At the r²SCAN+rVV10 level, delafossite PtCoO₂ (0001) on a mullite-type Bi₂Al₄O₉ (010) substrate shows a shortest distance across the interface of 2.01 Å and an interface dipole potential of 1.34 eV.
At the r²SCAN+rVV10 level, Pm-3m ErMg(110) on R-3m GeSb2Te4(0001) shows a shortest distance across the interface of 2.67 Å.
At the r²SCAN+rVV10 level, L12 NbRh₃ (110) on a scheelite-type CaZnF₄ (101) substrate, lattice match 2 shows a shortest distance across the interface of 1.95 Å and an interface dipole potential of 0.0579 eV.
According to r²SCAN+rVV10, cubic YZn (100) on a rock-salt LiH (100) substrate has a shortest distance across the interface of 1.81 Å and an interface dipole potential of 1.53 eV.
At the r²SCAN+rVV10 level, cubic Mo₃Ga (100) on a rock-salt CdO (100) substrate shows a shortest distance across the interface of 1.97 Å and an interface dipole potential of 0.10 eV.
According to r²SCAN+rVV10, fcc Au (100) on a cubic KHgF₃ (100) substrate has a shortest distance across the interface of 2.25 Å and an interface dipole potential of -0.553 eV.
At the r²SCAN+rVV10 level, fcc Pt (100) on a sillenite Bi₁₂SiO₂₀ (110) substrate shows a shortest distance across the interface of 2.05 Å and an interface dipole potential of 1.38 eV.
According to r²SCAN+rVV10, fcc Au (100) on a rock-salt NiO (100) substrate has a shortest distance across the interface of 2.59 Å and an interface dipole potential of 1.09 eV.
According to r²SCAN+rVV10, orthorhombic CaTi₂O₄ (001) on a monoclinic Y₂Si₂O₇ (010) substrate has a shortest distance across the interface of 2.13 Å and an interface dipole potential of 1.06 eV.
According to r²SCAN+rVV10, orthorhombic Ag₃Sn (100) on a cubic GeTe (110) substrate has a shortest distance across the interface of 2.77 Å and an interface dipole potential of 0.04 eV.
At the r²SCAN+rVV10 level, I41/amd WB(001) on Pmn21 Ag3PS4(010) shows a shortest distance across the interface of 2.39 Å and an interface dipole potential of -0.330 eV.
At the r²SCAN+rVV10 level, fcc Ag (110) on an orthorhombic Te₂SO₇ (010) substrate, lattice match 2 shows a shortest distance across the interface of 2.54 Å and an interface dipole potential of -0.517 eV.
According to r²SCAN+rVV10, α-BiNbO₄ (110) on a monoclinic BiVO₄ (110) substrate has a shortest distance across the interface of 2.16 Å.
According to r²SCAN+rVV10, orthorhombic TiGe₂ (010) on an orthorhombic SrCaSi (100) substrate has a shortest distance across the interface of 2.44 Å and an interface dipole potential of 2.94 eV.
At the r²SCAN+rVV10 level, orthorhombic Ti₉Se₂ (100) on a rhombohedral KDyS₂ (0001) substrate shows a shortest distance across the interface of 2.47 Å and an interface dipole potential of 4.16 eV.
At the r²SCAN+rVV10 level, rutile IrO₂ (110) on a rhombohedral BaGeF₆ (112̄0) substrate shows a shortest distance across the interface of 2.16 Å and an interface dipole potential of 0.83 eV.
At the r²SCAN+rVV10 level, orthorhombic V₂B₃ (010) on a cubic ZrO₂ (111) substrate shows a shortest distance across the interface of 1.97 Å and an interface dipole potential of -0.30 eV.
According to r²SCAN+rVV10, Pm-3m ScAl3(110) on Fm-3m HgF2(110) has a shortest distance across the interface of 1.77 Å and an interface dipole potential of -1.94 eV.
According to r²SCAN+rVV10, P-6m2 WC(10-10) on I-42m Cu2CdSiTe4(001) has a shortest distance across the interface of 2.09 Å and an interface dipole potential of 0.809 eV.
According to r²SCAN+rVV10, tetragonal MoO₂ (100) on a tetragonal BaSe₃ (100) substrate has a shortest distance across the interface of 2.44 Å and an interface dipole potential of 0.920 eV.
According to r²SCAN+rVV10, SiO₂ (100) (I4̄2d) on a rhombohedral BaTiF₆ (011̄2) substrate has a shortest distance across the interface of 1.64 Å.
At the r²SCAN+rVV10 level, bcc Mo (110) on a chalcopyrite AgAlTe₂ (110) substrate shows a shortest distance across the interface of 2.58 Å and an interface dipole potential of 0.436 eV.
According to r²SCAN+rVV10, Fm-3m Pt(110) on F-43m InSb(110) has a shortest distance across the interface of 2.53 Å and an interface dipole potential of 1.07 eV.
At the r²SCAN+rVV10 level, β-Ta₂N (0001) on an α-ThSiO₄ (110) substrate shows a shortest distance across the interface of 2.00 Å and an interface dipole potential of 1.21 eV.
At the r²SCAN+rVV10 level, cubic VN (100) on a hexagonal WSe₂ (0001) substrate shows a shortest distance across the interface of 3.07 Å and an interface dipole potential of -0.23 eV.
According to r²SCAN+rVV10, hexagonal SrAg₅ (0001) on a cubic Si (111) substrate has a shortest distance across the interface of 2.41 Å.
At the r²SCAN+rVV10 level, cubic TaIr₃ (100) on a cubic NaCl (100) substrate shows a shortest distance across the interface of 2.73 Å and an interface dipole potential of 2.19 eV.
At the r²SCAN+rVV10 level, Pnma La2TiO5(100) on Fd-3m Si(100), fit 2 shows a shortest distance across the interface of 1.67 Å and an interface dipole potential of -2.49 eV.
At the r²SCAN+rVV10 level, cubic HfRu (110) on an orthorhombic AlGaN₂ (100) [wurtzite (11-20)] substrate shows a shortest distance across the interface of 2.09 Å and an interface dipole potential of 0.13 eV.
At the r²SCAN+rVV10 level, cubic ZrMo₂ (110) on a perovskite CaSnO₃ (100) substrate shows a shortest distance across the interface of 2.03 Å and an interface dipole potential of 0.11 eV.
According to r²SCAN+rVV10, P-6m2 TaN(10-10) on Pnma CaZrO3(010) has a shortest distance across the interface of 2.23 Å and an interface dipole potential of 1.60 eV.
According to r²SCAN+rVV10, I4/mmm TiGa3(112) on F-43m BeS(110) has a shortest distance across the interface of 2.42 Å and an interface dipole potential of -0.270 eV.